{"compound": "Ca₃Fe₂Re₂O₁₂", "space_group": "P1", "method": "r2SCAN", "magnetic moment [μB/formula unit]": 8.00}
{"compound": "Th₃Pd₃Au", "space_group": "R-3", "method": "PBE", "magnetic moment [μB/formula unit]": 0.00}
{"compound": "C12H9ClMnN8", "space_group": "P-1", "method": "r²SCAN+rVV10", "total spin moment [μB/formula unit]": 0.00}
{"compound": "NiRh₄Ir₄", "space_group": "I4/mmm", "method": "r2SCAN", "net magnetic moment [μB/formula unit]": 0.00}